First-principles data

Crystal; Space group; System; Method; Remark; Result; observed
Imm2 Cu2SnTe3(010) on P-6m2 WC(10-10); -; -; r2SCAN+rVV10; -; "ideal work of separation (W_sep) 1.33 J/m²; shortest distance across the interface 2.03 angstrom; work function of Cu2SnTe3 minus that of WC -1.05 eV"; -
antimony sulfide; Pmn21; -; r2SCAN+D3(BJ); -; lowest Γ-point phonon frequency excluding acoustic modes (imaginary reported as negative) 33.82 cm^-1; -
NaCl·H2O; Pmma; -; r2SCAN+rVV10 shifted to the HSE06 gap; -; "threshold energy for direct absorption of 1 per micrometer 6.65 eV; theoretical absorption edge offset above E_g 0.08 eV; threshold energy for direct absorption of 10 per micrometer 7.26 eV; direct contribution to the absorption coefficient at 589 nm 0.00 per μm; η_max of an ideal 0.5 μm thick solar cell (direct transitions only) 0.0 %"; -
Y6ScZn2; C2/m; -; r2SCAN; -; "elastic stiffness C11 85.4 GPa; elastic stiffness C12 31.5 GPa; elastic stiffness C13 24.8 GPa; elastic stiffness C22 84.7 GPa; elastic stiffness C23 34.8 GPa; elastic stiffness C33 78.6 GPa"; -
orthorhombic copper germanate; -; -; r2SCAN0; -; enthalpy of formation -1.50 eV/atom; -
In2Bi2Se5; P-3m1; temperature: 300; r2SCAN+rVV10; -; κ_L along c at 300 K (r2SCAN-BTE) 0.48 W/(m·K); -
MnCa3O4; C2/m; temperature: 300, mass of: Mn, mass: 40.1; Boltzmann equation in the hybrid HSE06, with Mn's mass set to 40.1; without scattering by spins; "κ_L along b at 300 K (BTE, HSE06, one element's mass modified) 5.78 W/(m·K); HSE06 phonon thermal conductivity in the c direction at 300 K from the Boltzmann transport equation with the mass of one atomic species changed 4.42 W/(m·K)"; -
γ-CuMoO4; P-1; at 300 K; r2SCAN; -; "100 × F_cubic/F_harmonic at classical thermal displacements 16; 100 × τ_4ph⁻¹/τ_total⁻¹ for heat-carrying modes 16; coherence contribution to lattice thermal conductivity in percent 20"; -
Ti2ZrO; Cmmm; neutral V_Ti, Ti-rich; r2SCAN; -; "formation energy without structural relaxation 2.76 eV; ΔM_tot 0.0 μB"; -
CsTl2Mn3Cl9; R-3m; -; HSE06; -; maximum absolute site-projected moment within Mn spheres 4.46 μB; -
AlInAs2(001) [zincblende (100)]/MgGeAs2(001) stack; -; -; r2SCAN+rVV10; -; minimum film–substrate interatomic distance 2.45 angstrom; -
ZnEuGeS4; Fddd; -; r2SCAN+D3; -; enthalpy of formation -1.14 eV/atom; -
Cu3LiS3; R-3; -; r2SCAN; -; enthalpy of formation -0.51 eV/atom; -
Pu3MgK2O12; P-1; -; r2SCAN+U; -; "oxygen 2p occupation number per atom 4.5; occupied O 2p band center relative to the valence band maximum -2.61 eV"; -
V3Si0.25Ir0.75; Pm-3n; configurationally random alloy; r2SCAN; -; cell volume per atom 13.3 Å³/atom; -
1T-hafnium disulphide; -; uniaxially strained by +2% along [0001], zero transverse strain; TASK; -; direction-averaged hole mass m_h (harmonic mean) 0.418 mₑ; -
InAgCoSb; Pmn21; -; TM; doubtful: it includes the strain energy of another functional's geometry; enthalpy of formation 0.04 eV/atom; -
titania; Pnma; -; HSE06; -; theoretical band gap E_g 4.42 eV; TiO2 (anatase, I41/amd): band gap 3.2 eV (bulk value)
NbInTlNaTe4; I222; -; LAK; doubtful: it includes the strain energy of another functional's geometry; enthalpy of formation -0.49 eV/atom; -
In3Cd3P3Se2S; Cm; pressurized to 1.5 GPa; r2SCAN; -; lowest Γ-point phonon frequency excluding acoustic modes (imaginary reported as negative) 42.13 cm^-1; -
Sc2O2Se; I4/mmm; -; r2SCAN shifted to the HSE06 gap; -; "theoretical absorption edge offset above E_g 1.18 eV; threshold energy for direct absorption of 10 per micrometer 3.34 eV; direct contribution to the absorption coefficient at 589 nm 0.00 per μm; η_max of an ideal 0.5 μm thick solar cell (direct transitions only) 2.0 %"; -
GaBaGeH; P3m1; -; r2SCAN+SOC; The undoped crystal's own electrons and holes change the coefficient by 10 μV/K or more up to 10¹⁸ per cm³ at 600 K and up to 10¹⁹ at 900 K, and the second set's often at heavier doping and lower temperature too. Those values, of which some even have their sign reversed, hang on the gap, and on giving electrons and holes the same relaxation time. r2SCAN usually makes a gap too narrow. HSE06 gives these bands a gap of 0.81 eV; "intrinsic Seebeck coefficient at 300 K -669 μV K⁻¹; intrinsic Seebeck coefficient at 600 K -365 μV K⁻¹; intrinsic Seebeck coefficient at 900 K -265 μV K⁻¹"; -
InMg2AgSe4; Cm; -; r2SCAN+rVV10; -; bulk elastic modulus 47 GPa; -
Au2CuPt; R3m; -; r2SCAN; -; "principal component of the electric field gradient at the copper site -2.59 ×10²¹ V/m²; EFG asymmetry parameter η at the Cu site 0.00; size of the Cu NMR quadrupolar coupling C_Q 13.8 MHz; highest nuclear quadrupole resonance frequency of copper 6.89 MHz"; -